First-principles data

Formula; Symmetry; Theory; Average electron effective mass [m₀]
Na5CuSbAs; R3m; DFT-PBEsol; 0.14
Cu2Bi2O2SSe; P4mm; DFT (LDA); 0.17
FrK2Ag3As2; R-3m; r²SCAN+rVV10; 0.26
Sr3MgH8; P63mc; DFT-r2SCAN; 0.68